formula & space group & functional & result \\
\hline
V$_2$TaNbO$_8$ & C222, orthorhombic & SevenNet-0 (machine-learned potential) & unit cell volume 309.6 Å³; number of formula units Z 2 \\
NaLiTi$_2$Ir$_2$Sn$_2$ & P$\bar{4}$m2, tetragonal & DFT-PBEsol & unit cell volume 126.8 Å³; number of formula units Z 1 \\
double perovskite BaYCo$_2$O$_6$ & - & DFT-r2SCAN & unit cell volume 110.5 Å³; number of formula units Z 1 \\
BaS$_2$ & Immm, orthorhombic & N12 & cell volume V (6 atoms) 177.8 Å³ \\
BaMg$_2$As$_2$ & I4/mmm, tetragonal & DFT-HSE06 & unit cell volume 257.9 Å³; number of formula units Z 2; volume per atom 25.79 Å³ \\
PrYb3S6 & P21/m & r2SCAN+rVV10 & cell volume 457.2 Å³; number of atoms in the cell 20; volume per atom 22.86 Å³ \\
BiNbO$_4$ & I4$_1$/amd, tetragonal & DFT-r2SCAN & volume of the unit cell (24 atoms) 376.5 Å³ \\
Ta8SbSe & P42/mmc & DFT-r2SCAN & volume of the unit cell (40 atoms) 714.8 Å³; volume per atom 17.87 Å³ \\